Simulation summary

## ThK2GeTe4 (space group P2/m)
r²SCAN+rVV10 results
ΔHf: -1.07 eV/atom

## HfAl2CaO6 (space group Pmn2_1)
r2SCAN results
atomic volume: 9.8 Å³/atom

## GaAgSiO5 (space group Pmma)
r2SCAN results
ρ: 4.60 g cm⁻³
formation energy with respect to competing phases: 126 meV atom⁻¹
cohesive energy: 4.79 eV/atom

## hexagonal AlN(10-10)/monoclinic ZnWO4(010)
r²SCAN+rVV10 with HSE06 band edges results
valence band step from ZnWO4 to AlN: 1.83 eV
conduction band step from ZnWO4 to AlN: 3.12 eV

## Li2MgPb (space group Fm-3m)
HSE06 with spin–orbit coupling results
intrinsic carrier density at room temperature: 2.8e+21 per cm³
intrinsic carrier density at 600 K: 2.8e+21 per cm³
intrinsic carrier density at 900 K: 2.9e+21 per cm³

## ZrCu2Ge (space group P63/mmc)
r²SCAN+SOC results
electronic DOS in a window of about ±0.2 eV centered on the Fermi energy: 0.131 states/eV per atom

## Zr3C2 (space group R-3m), on the lattice of Ta3C2
TM results
electronic DOS in a window of about ±0.2 eV centered on the Fermi energy: 0.386 states/eV per atom

## BaMg6Ga4 (space group P-6m2), neutral Mg vacancy (11-fold site), 33-atom cell
HSE06 results
electronic DOS in a window of about ±0.4 eV centered on the Fermi energy: 0.290 states/eV per atom